Simulation summary

formula; space group; theory; optical dielectric constant (real part, 633 nm); ε_2 at 633 nm
Rh₅Sc₂SiB₂; P4/mbm; DFT (r2SCAN); 7.3; 18
Ga₂Cu₂PdNiTi₂; P-4m2; DFT (r2SCAN); 4.2; 14
SnN2Te2; C2/m; r²SCAN+rVV10; 10; 5.0
GaIn₅Y₆; Cmmm; DFT (r2SCAN); -3.6; 27
CoSbTe; Pmn2₁; DFT (r2SCAN); 18; 23
Al₁₅AuPt₄La₅; I4mm; DFT (r2SCAN); -6.0; 21
AgPd₂La; R-3m; DFT (r2SCAN); 0.66; 14
Zn₅Mg₄Sc; P4/mmm; DFT (r2SCAN); -19; 19
Rb; Fddd; DFT (r2SCAN); -2.4; 0.39
Mg2Pt9Sb; P4/mmm; DFT (r2SCAN); 0.44; 39
FeCoIrZn; F-43m; DFT (r2SCAN); 8.3; 37
YbPtIn2; Cmcm; DFT (r2SCAN); -3.0; 15
ZnCuYSi₂; I-4m2; DFT (r2SCAN); 1.9; 18
Zn₆Au₄La; P-6m2; DFT (r2SCAN); -18; 15
AgLa₂C₂; C2/c; DFT (r2SCAN); -1.2; 13
BeEu₃O₅; Pnma; DFT (r2SCAN); 4.7; 0.11
TiSe; Pnma; DFT (r2SCAN); 2.9; 16
AlY; Cmcm; DFT (r2SCAN); -2.2; 11
Cu₂Sc₃; P4/mbm; DFT (r2SCAN); -7.5; 10
Ta6Si5; Ibam; DFT (r2SCAN); 2.6; 19
SrCaZnSn; F-43m; DFT (r2SCAN); -4.4; 15
Pt₄IrNi₄; I4/mmm; DFT (r2SCAN); -18; 29
GaZn₂Mg₃; Cmmm; DFT (r2SCAN); -24; 9.5
Ga₂Au₂HfSc; P-6m2; DFT (r2SCAN); 3.4; 24